With r²SCAN+rVV10, we obtain for Mg3Si2O5(OH)4 (space group No. 185) a volume of the conventional unit cell (Z = 2) of 351.4 Å³.
Calculations on NbPd3Se4 (space group P-43m) with r²SCAN+rVV10 yield a volume of the conventional unit cell (Z = 1) of 194.6 Å³.
Calculations on K2SrNiN6O12 (space group No. 202) with PBEsol yield a volume of the conventional unit cell (88 atoms) of 1124 Å³ and a volume per atom of 12.78 Å³.
Calculations on BiTeCl (space group P63mc) with vdW-DF3-opt2 yield a volume of the conventional unit cell of 196.4 Å³ and a number of formula units Z of 2.
Calculations on Ruddlesden-Popper Ba2ZrO4 with PET-OMAD-S (machine-learned potential) yield a volume of the conventional unit cell (14 atoms) of 233.0 Å³ and a volume per atom of 16.64 Å³.
With PET-OMat-S (machine-learned potential), we obtain for L10 NiMn a volume of the conventional unit cell (2 atoms) of 24.71 Å³.
With PBEsol+D3(BJ), we obtain for Al2AsP (space group No. 160) a volume of the conventional unit cell (hexagonal axes) of 257.4 Å³ and a number of formula units Z of 3.
With revTPSS, we obtain for TlInP2Se6 (space group No. 2) a volume of the conventional unit cell of 554.0 Å³, a number of atoms in the cell of 20 and a volume per atom of 27.70 Å³.